DFT results

Ba₂In₂O₅ (space group P4/mmm, No. 123) was studied in SCAN+rVV10, where its hole effective mass (harmonic mean over directions) equals 0.742 m0.

Within DFT-r2SCAN, SrHgGeSe4 (space group Ama2) (at 2 GPa) is found to have a hole effective mass (harmonic mean over directions) of 0.563 m0.

Within WC+SOC, Zn₃Se₂Te (space group I-4m2, No. 119) is found to have a hole effective mass (harmonic mean over directions) of 0.138 m0.

Within DFT-r2SCAN, Ag₃TaSSe₃ (space group R3m, No. 160) is found to have a hole effective mass (harmonic mean over directions) of 0.693 m0, a G_Hill of 10.20 GPa, a Hill-averaged Young's modulus of 26.55 GPa, a second-order elastic constant C11 of 34.10 GPa, a second-order elastic constant C12 of 13.42 GPa and a second-order elastic constant C13 of 18.18 GPa.

Within PBEsol+D3(BJ), In₃GaAl₂As₅P (space group Cm, No. 8) is found to have a hole effective mass (harmonic mean over directions) of 0.102 m0.

K₂SnBr₆ (space group I4/m, No. 87) was studied in LAK (remark: doubtful), where its hole effective mass (harmonic mean over directions) equals 1.565 m0.

Hg₃GeS₄ (space group P1, No. 1) was studied in DFT (LDA), where its hole effective mass (harmonic mean over directions) equals 1.158 m0.

LaY₃Pd₄O₁₀ (space group Pm, No. 6) was studied in DFT-PBEsol (remark: doubtful), where its hole effective mass (harmonic mean over directions) equals 3.359 m0.

NaYLuF₇ (space group Amm2, No. 38) was studied in DFT-PBEsol (remark: doubtful), where its hole effective mass (harmonic mean over directions) equals 3.053 m0.

CdGa4P4Te (space group R3m) was studied in DFT-r2SCAN, where its hole effective mass (harmonic mean over directions) equals 0.323 m0.

Within DFT (LDA), ordered GaSe₀.₅S₀.₅ (space group Cm, No. 8) is found to have a hole effective mass (harmonic mean over directions) of 0.327 m0.

Within DFT-r2SCAN, ilmenite-type CaSnO₃ (-3% (0001) biaxial strain) (remark: doubtful) is found to have a hole effective mass (harmonic mean over directions) of 2.411 m0.

Within DFT-PBEsol, ordered MgS₀.₂Te₀.₈ (space group I-4m2, No. 119) is found to have a hole effective mass (harmonic mean over directions) of 0.458 m0, a G_Hill of 12.16 GPa, a Hill-averaged Young's modulus of 33.05 GPa, a second-order elastic constant C11 of 61.25 GPa and a second-order elastic constant C12 of 26.16 GPa.

F (space group Fmmm, No. 69) (at 2 gigapascals) was studied in rev-vdW-DF2 (remark: doubtful), where its hole effective mass (harmonic mean over directions) equals 2.369 m0.

Within r2SCAN+D3(BJ), HfZr2S3Se3 (space group R3) is found to have a hole effective mass (harmonic mean over directions) of 0.347 m0.

Within DFT-PBEsol, CsKAuSb (space group P2₁/m, No. 11) is found to have a hole effective mass (harmonic mean over directions) of 3.271 m0, a G_Hill of 7.72 GPa, a Hill-averaged Young's modulus of 20.20 GPa, a highest Gamma-point phonon wavenumber of the calculated cell of 180.2 cm^-1, a Poisson's ratio νH in the Hill approximation of 0.308 and an aggregate compressional wave velocity VP of 2.227 km/s.

Within HISS, C₉H₁₁ClN₂O (space group P-1, No. 2) (at 1.5 gigapascals) (remark: doubtful) is found to have a hole effective mass (harmonic mean over directions) of 1.517 m0.

Within DFT (LDA), ZrPt₂Se₆ (space group C2/m, No. 12) is found to have a hole effective mass (harmonic mean over directions) of 0.474 m0.

Within GLLB-SC, KLiS (space group P4/nmm, No. 129) (constrained to the RbLiS lattice) (remark: doubtful) is found to have a hole effective mass (harmonic mean over directions) of 1.469 m0.

Within rev-vdW-DF2, PtS₂ (space group P6₃mc, No. 186) (constrained to the PbS₂ lattice) is found to have a hole effective mass (harmonic mean over directions) of 1.030 m0, a second-order elastic constant C11 of 101.1 GPa, a second-order elastic constant C12 of -0.08 GPa, a second-order elastic constant C13 of -5.90 GPa and a second-order elastic constant C33 of -1.35 GPa.

Within DFT-PBEsol, Cd3HgZnS5 (space group R3m) is found to have a hole effective mass (harmonic mean over directions) of 0.243 m0, a G_Hill of 18.80 GPa, a Hill-averaged Young's modulus of 51.32 GPa, a second-order elastic constant C11 of 91.24 GPa and a second-order elastic constant C12 of 48.39 GPa.

Within r2SCAN+rVV10, Pb3Zn2Te5 (space group R3m) is found to have a hole effective mass (harmonic mean over directions) of 0.665 m0.

Within r2SCAN+D3(BJ), HfGeSeTe₃ (space group Cmc2₁, No. 36) is found to have a hole effective mass (harmonic mean over directions) of 0.478 m0.

GaB₂N₂As (space group Fmm2, No. 42) (constrained to the AlB₂N₂As lattice) was studied in TASK, where its hole effective mass (harmonic mean over directions) equals 0.787 m0.